Q: What does r²SCAN+rVV10 give for melt-quenched amorphous zinc germanium tungsten oxide (Ge/(Zn+Ge+W) = 0.13, W/(Zn+Ge+W) = 0.1) (remark: a learned potential made the glass)?
A: The mean Born charge (Ge) is 3.32 e, the mean Born charge (O) is -1.96 e, the mean Born charge (W) is 5.07 e and the mean Born charge (Zn) is 2.17 e.

Q: What does r²SCAN+rVV10 give for the (101) surface of LaAuBi2 (space group No. 129)?
A: The surface energy is 0.79 J/m2.

Task: estimate the PET-OMAD-S (machine-learned potential) result for Ag2CuIn (space group No. 123).
Answer: lowest optical phonon at the zone centre (negative if imaginary) 81.32 cm⁻¹

Task: estimate the HSE06 result for the Ce_{Y} defect (site 1 of 2) in bixbyite yttrium oxide (site fraction 1/16) (remark: doubtful: it includes the strain energy of another functional's geometry).
Answer: substitution energy -0.13 eV

Q: What does r2SCAN give for Sc6AgTe2 (space group Pnma)?
A: The magnon bandwidth is 49 meV.

Q: What does r2SCAN give for the (100) surface of Ta2NiP (space group P21/m) (ending in NiP over 2 Ta)?
A: The outer atoms move out from slab middle (Ni) is -0.14 Å and the outer atoms move out from slab middle (P) is -0.04 Å.

Q: What does r²SCAN+rVV10 give for melt-quenched amorphous Ge–As–Te (24 at.% Ge, 25 at.% As and 51 at.% Te) (remark: a learned potential made the glass; this method failed its lab check; its conductivities tend to be low)?
A: The Allen-Feldman thermal conductivity (600 K) is 0.138 W/(m K).

Q: What does PET-OMat-S (machine-learned potential) give for V2MoMn (space group No. 225)?
A: The energy of formation is -0.17 eV/atom.

Task: estimate the r²SCAN with HSE06 band edges result for In vacancy in In3AlP4 (space group P-43m) (in the growth that favours it most).
Answer: formation energy with Fermi level at valence band top (charge +3) 1.33 eV, formation energy with Fermi level at valence band top (charge +2) 1.92 eV, formation energy with Fermi level at valence band top (charge +1) 2.11 eV, formation energy with Fermi level at valence band top (charge 0) 3.66 eV, formation energy with Fermi level at valence band top (charge -1) 4.71 eV and formation energy with Fermi level at valence band top (charge -2) 5.67 eV

Q: What does r2SCAN give for Sr4InBi (space group No. 59)?
A: The quadrupole coupling size (Bi) is 105 MHz and the highest NQR line (Bi) is 17.4 MHz.

Task: estimate the r²SCAN+rVV10 result for ZrB2(10-11) [P6/mmm] with a TiW(110) [Fd-3m] [bcc (110)] overlayer.
Answer: work of separation 4.55 J/m², shortest distance across 2.28 Å and contact potential 0.52 eV

Task: estimate the r2SCAN result for CuCNH2S2 (space group P212121) (remark: signs depend on the cell's orientation).
Answer: Pockels coefficient (r41) 1.26 pm/V, Pockels coefficient (r52) 0.74 pm/V and Pockels coefficient (r63) 0.31 pm/V

Task: estimate the r2SCAN result for Sc3Zn11 (space group No. 71).
Answer: interband ε2 (0.5 eV) 85, interband ε2 (0.75 eV) 56, interband ε2 (1 eV) 48, interband ε2 (1.25 eV) 35, interband ε2 (1.5 eV) 21 and interband ε2 (2 eV) 15

Task: estimate the r²SCAN + spin-orbit coupling result for vanadium disulfide (VS2) (space group No. 187).
Answer: orbital moments (spins along c, V) -0.008 μB and orbital moments (spins along a, V) -0.004 μB

Q: What does r²SCAN+rVV10 give for C2H6N4O (space group P21/c)?
A: The electrons per atom (filled shells, N 2p) is 4.0 and the band centre from the valence band top (filled shells, N 2p) is -4.85 eV.

Q: What does r2SCAN give for Sc6Pt2S (space group No. 14)?
A: The volume is 21.2 Å³/atom.

Q: What does MACE-MPA-0 (machine-learned potential) give for MgFe2Pd9 (space group No. 139) (I4/mmm configuration, 56% heteroatomic pairs)?
A: The energy relative to the P4/mmm order is 6.655 meV/atom.

Q: What does r2SCAN give for orthorhombic sodium tantalate (space group No. 62)?
A: The vibrational free energy (50 K) is 60 meV/atom, the vibrational free energy (100 K) is 59 meV/atom, the vibrational free energy (200 K) is 48 meV/atom, the vibrational free energy (298 K) is 29 meV/atom, the vibrational free energy (600 K) is -66 meV/atom and the vibrational free energy (1000 K) is -248 meV/atom.

Task: estimate the r2SCAN result for Pd4GeAs (space group No. 62).
Answer: quadrupole coupling size (As) 46.7 MHz and highest NQR line (As) 26.2 MHz

Task: estimate the r2SCAN result for rock salt holmium nitride.
Answer: electron Frohlich coupling 0.569, electron polaron binding 38 meV, electron polaron mass 0.21 m_e, hole Frohlich coupling 0.844, hole polaron binding 57 meV and hole polaron mass 0.56 m_e

Task: estimate the r2SCAN result for LaY5Mg4 (space group No. 123).
Answer: net moment 0.05 μB/atom

Q: What does LDA give for Hf5C2Ge2Sn (space group No. 160)?
A: The calculated band gap is 0.00 eV.

Q: What does r2SCAN give for Nd3Cu4Sn4 (space group Immm)?
A: The wavelength (dip in reflectance) is 630 nm and the reflectance (dip in reflectance) is 47 %.

Task: estimate the r²SCAN+U+rVV10 result for TlMnIBr2 (space group P21/m).
Answer: distance to the next valence band of its spin 0.02 eV